DFT results

Q: What does DFT-r2SCAN give for Hf₂AlB₆ [P6/mmm, hexagonal]?
A: The magnetic moment is 0.00 μB/formula unit.

Q: What does DFT-r2SCAN give for HfWO₄ [P1̄, triclinic]?
A: The net moment per formula unit is 0.00 μB.

Task: estimate the rMS-RPBEl result for Cu2SiO4 [I-42d] (remark: other calculations of this phase find no net moment).
Answer: total magnetic moment per formula unit 2.00 μB

Task: estimate the DFT-r2SCAN result for Mn₂SiN₃ [Cc, monoclinic].
Answer: total magnetic moment per formula unit 0.00 μB

Q: What does HSEsol give for Na₂₀Ag₃CuGe₈Se₂₈ [P2, monoclinic]?
A: The magnetic moment is 0.00 μB/formula unit.

Task: estimate the DFT-HSE06 result for PbMg₇PdSn₁₅O₄₀ [Pm, monoclinic].
Answer: net moment 0.00 μB per formula unit

Task: estimate the WC result for cobalt metatitanate (CoTiO₃) [R3̄, rhombohedral] (remark: other calculations of this phase find no net moment).
Answer: net magnetic moment 3.0 μB per formula unit

Task: estimate the r2SCAN+D4 result for Sc2HPO [P3m1].
Answer: net magnetic moment 0.00 μB per formula unit

Task: estimate the DFT-r2SCAN result for O3-type NaCrS2 [R-3m].
Answer: net moment 3.0 μB per formula unit

Q: What does r2SCAN+rVV10 give for CaSn₂Sb₂ [R3̄m, rhombohedral]?
A: The total spin moment is 0.00 μB/formula unit.

Q: What does DFT-r2SCAN give for BeB2C2 [Pmm2]?
A: The total spin moment per formula unit is 0.00 μB.

Q: What does r2SCAN+rVV10 give for VNi3P3 [Cmcm]?
A: The magnetic moment per formula unit is 0.00 μB.